DFT results

SrMg2AuGe (I4mm) by r2SCAN meta-GGA => Fermi-level DOS including spin-orbit effects 0.36 per eV per atom
Fe6Pt4NiPd (I4/mmm) by EAM (force field) => volume 12.7 Å3/atom
Y0.375La0.625ScO3 (Pnma), random solid solution by HSE06 hybrid DFT => calculated band gap with SOC 5.94 eV, calculated band gap bowing parameter 0.31 eV
alpha-silicon nitride (P31c), Cd(Si) (site 2 of 2), site fraction 1/12 by r2SCAN meta-GGA (remark: doubtful: the moment doesn't fit the electron count, so bands are partly filled on this k-mesh) => total spin moment m_s of the cell 1.545 μB, maximum local spin moment 0.394 μB